Computed values

We ran r²SCAN on the BiGaAl$_2$O$_6$ (110) surface (space group C2/c) (terminated by O over Bi, from the bulk band edges) and found that its VBM depth below vacuum is 6.24 eV. When NiCo2HfO6 (space group R3) (+1.6% biaxial strain in the (0001) plane) is calculated with PBEsol, the mean atomic volume is 9.6 Å³/atom. We ran r2SCAN+rVV10 on Sn$_2$S$_3$Se (space group P3m1) and found that its effective mass of electrons is 0.37 m_0. When GdAl (space group Pbcm) is calculated with PBEsol, the plasma frequency of the majority-spin carriers is 1.4 eV, the Fermi-level DOS of majority-spin electrons is 0.33 per eV per atom, the EPC constant λ (majority spin) is 0.41, the electron–phonon transport coupling constant λ$_{tr}$ for majority-spin carriers is 0.42, the spin-resolved plasma frequency (minority channel) is 1.7 eV and the minority-spin density of states at the Fermi level is 0.55 per eV per atom. When LaOS (201) covered by RuAl (100) is calculated with r2SCAN+rVV10 (remark: this method failed a lab check: work of separation), the work of interfacial separation is 2.49 J/m². When Cs(NH$_3$)OH (space group C2/m) is calculated with r2SCAN+rVV10, the V$_{zz}$ at the Cs nucleus is 3.34 ×10²¹ V/m², the EFG asymmetry (Cs) is 0.08, the Cs quadrupolar coupling constant C$_Q$ (absolute value) is 0.277 MHz, the highest ν$_{NQR}$(Cs) is 0.059 MHz, the V$_{zz}$ at the O nucleus is 13.4 ×10²¹ V/m² and the EFG asymmetry (O) is 0.05. When BiCrBPTe$_6$ (space group R3) is calculated with r2SCAN+rVV10, the mean atomic volume is 29.0 Å³/atom. We ran HSE06 on a GaSb (110)/InGaAs$_2$ (100) [zincblende (110)] stack, fit 3 (remark: this method missed its lab check) and found that its valence band offset (GaSb relative to InGaAs$_2$) is 0.60 eV and its conduction band offset (GaSb relative to InGaAs$_2$) is 0.66 eV. We ran r2SCAN+U on CrVO5 (space group Pnma) and found that its E$_{hull}$ is 90 meV per atom and its density ρ is 3.28 g/cm^3. When Pd$_4$Pt$_2$Zn (space group C2/m) is calculated with r²SCAN, the reflectivity (450 nm) is 65 %, the reflectivity (550 nm) is 70 %, the reflectivity (633 nm) is 73 % and the reflectivity (650 nm) is 74 %. When a fluorine atom occupying an oxygen lattice site in Mg$_2$Te$_2$O$_7$ (space group Cm) (4b lattice site, (x, y, z) = (0.39, 0.19, 0.68), host decomposition phases as chemical reservoirs) is calculated with r2SCAN with HSE06 band edges, the defect formation energy at mid-gap is 1.07 eV. When monolayer antimonene on Ti(11-20) is calculated with r2SCAN+rVV10 (remark: the sheet didn't stay whole), the work of separation without relaxation is 4.12 J/m², the vertical separation d$_z$ at the interface is 1.46 Å, the contact work function is 3.30 eV and the sheet-induced vacuum level shift is 1.02 eV. We ran r²SCAN on a self-trapped hole in Cu2InGaS4 (space group I-4) (remark: no self-trapped carrier was found) and found that its self-trapping energy is 0.00 eV. We ran HSE06 on K$_2$CoCl$_2$F$_4$ (space group C2/m) and found that its maximum magnitude of the atomic-sphere moment μ(Co) is 1.05 Bohr magnetons. We ran r2SCAN+rVV10 on Sr$_3$Pd$_2$Sb$_4$ (space group C2/m) and found that its mean atomic volume is 27.1 Å³/atom. We ran r²SCAN on Zr$_2$Mn$_4$P$_3$ (space group P$\bar{6}$2m) and found that its shortest Mn–P bond length is 2.19 Å and its shortest Zr–P bond length is 2.64 Å. When ScFeNiGe$_2$ (space group I$\bar{4}$m2) is calculated with r²SCAN, the Drude plasma energy ħΩ_p is 1.89 eV, the RMS Fermi velocity is 2.08 ×10⁵ m/s, the product of electrical resistivity ρ and carrier mean free path λ is 30.4 ×10⁻¹⁶ Ω m², the lowest Drude plasma frequency is 1.83 eV, the Drude plasma energy (maximum over directions) is 1.92 eV and the ρλ along the most favorable axis is 29.2 ×10⁻¹⁶ Ω m². We ran HSE06 on TiSnO$_4$ (space group P2/c) and found that its magnetic moment per atom is 0.00 μB/atom. We ran r2SCAN + spin-orbit coupling on ZnCrN$_2$ (space group Pna2$_1$) and found that its anisotropy constant K is 0.036 MJ/m³, its magneto-crystalline anisotropy energy E$_{MCA}$ is 0.010 meV per magnetic atom and its total spin magnetisation (μ₀M_spin) is 0.52 T. We ran diffusion Monte Carlo on cohesion (with LDA's fixed nodes) on Rb$_3$(CO$_3$)F (space group R$\bar{3}$c) and found that its DMC cohesive energy is 4.55 eV per atom. When Y3CuSnS7 (space group P63) (+2% biaxial strain in the (0001) plane) is calculated with r²SCAN (remark: without LO-TO splitting), the maximum zone-center phonon frequency (no LO-TO splitting) is 395 cm^-1. When C$_6$H$_4$N$_2$O$_2$S$_3$ (space group P2$_1$/c) is calculated with r2SCAN+rVV10 shifted to the HSE06 gap, the refractive index at 589 nm approximately along c* is 1.83, the n$_b$(589 nm) is 1.88 and the n (λ = 589 nm, E at 10° to a) is 2.08. When a sulfur atom occupying a chlorine lattice site in ScOCl (space group Pmmn) (in the growth regime where the defect forms most readily) is calculated with r2SCAN+rVV10 with HSE06 band edges, the formation energy (charge +2, Fermi level at VBM) is -0.94 eV, the formation energy (charge +1, Fermi level at VBM) is -0.17 eV, the formation energy (charge 0, Fermi level at VBM) is 1.63 eV and the formation energy (charge -1, Fermi level at VBM) is 4.34 eV. When a missing chlorine atom in Na$_3$DyCl$_6$ (space group P2$_1$/c) (4e site (0.25, 0.69, 0.42)) is calculated with r2SCAN+rVV10 with HSE06 band edges, the emission FWHM at 300 K for hole capture in charge state 0 is 0.65 eV.